First-principles data

Ag₆Al₆Ca (Immm) by r²SCAN → incompressibility 90 GPa
Ca₆Cu₂Sn₇ (C2/m) by r²SCAN → incompressibility 48 GPa